First-principles data

VIn₂LiCl₅ (Cmc2₁) | r²SCAN+U+rVV10 | density-of-states mass of conduction electrons: 1.6 m_e | N_C (300 K): 5.1e+19 cm^-3 | splitting between the lowest CB and the next like-spin CB: 0.24 eV | absolute energy difference between the majority- and minority-spin conduction band edges: 0.00 eV | effective mass of holes: 2.5 m_e | density of states effective mass of holes: 1.7 m_e
RbInZrF6 (P-31c) | r2SCAN | density-of-states mass of conduction electrons: 1.2 m_e | N_C (300 K): 3.4e+19 cm^-3 | energy separation to the next conduction band: 1.93 eV | effective mass of holes: 1.2 m_e | density of states effective mass of holes: 1.5 m_e | valence-band effective DOS at 300 K: 4.6e+19 cm^-3